* NbMo2Si3C6 (space group P3m1, No. 156): DFT (PBEsol) atomic volume 11.6 Å3/atom
* Ag2SiS3(001) (P21/c) on boron phosphide (100) (F-43m): r2SCAN+rVV10 with HSE06 band edges barrier height for holes going from Ag2SiS3 to BP -1.19 eV
* TaNb2MoP4 (space group P3m1), on the lattice of TaW2MoP4: r2SCAN meta-GGA mean distance to the closest neighbouring atom 2.467 Å, ⟨d_NN⟩ (Nb site, 6-fold coordination) 2.490 Å
* Sr6NiRu2O12 (space group C2/m): r2SCAN+U shifted to the HSE06 gap n(0) 2.32, high-frequency relative permittivity 5.36, n at 589 nm 2.60, optical birefringence (λ → ∞) 0.152, Δn(589 nm) 0.316, photon energy hν at the 1 per micron onset of direct absorption 2.28 eV
* (001) KSiON surface (space group P212121, No. 19): r2SCAN meta-GGA surface energy 1.09 J/m²
* ZnIn2SeS3 (space group P1, No. 1), n-type conduction: r2SCAN+SOC peak τ-scaled power factor σS²/τ at room temperature 1.8 ×10¹⁰ W/(m K² s), peak τ-scaled power factor σS²/τ at 600 K 4.8 ×10¹⁰ W/(m K² s), peak τ-scaled power factor σS²/τ at 900 K 8.5 ×10¹⁰ W/(m K² s)
* C32H26O8 (space group P-1, No. 2): r2SCAN+rVV10 shifted to the HSE06 gap n(0) 1.86, high-frequency relative permittivity 3.47, n at 589 nm 1.96, optical birefringence (λ → ∞) 0.303, Δn(589 nm) 0.389, photon energy hν at the 1 per micron onset of direct absorption 2.57 eV
* (111) La3InC surface (space group Pm-3m, No. 221), outermost layer La3In, subsurface C: r2SCAN meta-GGA electron work function 3.01 eV
* Rh3CuB2 (space group C2/m): r2SCAN meta-GGA shortest B–B bond length 1.99 Å, shortest Rh–B bond length 2.06 Å, shortest Cu–B bond length 2.35 Å
* BiAlO3 (space group Pmc21, No. 26): r2SCAN meta-GGA occupation n_6s per Bi atom 1.7, mean energy of the filled bismuth 6s states measured from the valence band edge -8.24 eV, occupation n_6p per Bi atom 1.3, mean energy of the filled bismuth 6p states measured from the valence band edge -3.60 eV, occupation n_3p per Al atom 0.7, mean energy of the filled aluminum 3p states measured from the valence band edge -4.39 eV
* ordered BeSn0.5Ge0.5P2 (space group I-4, No. 82), n-type conduction: HSE06+SOC maximum PF/τ at room temperature with a Seebeck coefficient of at least 100 μV/K in magnitude 7.2 ×10¹⁰ W/(m K² s), maximum PF/τ at 600 K with a Seebeck coefficient of at least 100 μV/K in magnitude 33 ×10¹⁰ W/(m K² s)
* Re2N (space group P-31m), (11-20) surface: r2SCAN meta-GGA surface energy 0.12 J/m²
* La3SnO (space group C2/m, No. 12): r2SCAN+rVV10 reflectivity at 450 nm 45 %, reflectivity at 550 nm 47 %, reflectivity at 633 nm 48 %, reflectivity at 650 nm 49 %
* TaAu (space group P4/nmm, No. 129), +1.2% [100] uniaxial strain: AM05 density of states N(E) averaged over approximately E_F ± 0.2 eV 0.769 states/eV per atom, ⟨v_F⟩ 5.139 10⁵ m/s
* GaAl2N3 (space group Cc, No. 9), N interstitial: r2SCAN with HSE06 band edges (remark: further charges may be stable) transition level ε(3+/2+) measured down from the CBM 4.43 eV, transition level ε(2+/+) measured from the VBM 0.55 eV, transition level ε(2+/+) measured down from the CBM 4.01 eV, transition level ε(+/0) measured from the VBM 2.28 eV, donor ionization energy (+/0) 2.28 eV
* K5AlW6O22 (space group C2, No. 5): r2SCAN meta-GGA E_coh (SOC) 5.84 eV/atom
* ordered Mg0.75Zn0.25Te (space group P-43m, No. 215), Te interstitial: r2SCAN+rVV10 with HSE06 band edges zero-phonon line (ZPL) for hole capture at q = -2 1.92 eV, Franck-Condon shift d_FC for capture of a hole by a center of charge -2 0.53 eV, luminescence band maximum for radiative capture of a hole by the defect with charge -2 1.38 eV, PL band width W(300 K) for hole capture by the -2 state 0.40 eV
* NaVCl4 (space group C2/c, No. 15): r2SCAN+U+rVV10 local magnetic moment on V 1.74 Bohr magnetons
* Ag2ZnSiTe4 (space group I-42m, No. 121): r2SCAN+rVV10 and r2SCAN average LO phonon energy 22 meV
* Fe3N2 (space group R-3c, No. 167): HSE06 hybrid DFT ΔH_f 1.02 eV/atom
* RaSrBiAt (space group R3m, No. 160): r2SCAN+rVV10 ab-plane hole mass 1.8 m_0, m_h* along c 2.7 m_0
* FeCo3 (space group P-6m2, No. 187): revTPSS theoretical density 9.11 g cm⁻³, density of states at the Fermi level 1.06 per eV per atom
* Ga2V3S6 (space group P-3m1, No. 164): r2SCAN meta-GGA bulk elastic modulus 34 GPa
* Ba3Si2O7 (space group P21/c): r2SCAN meta-GGA ε_s 9.4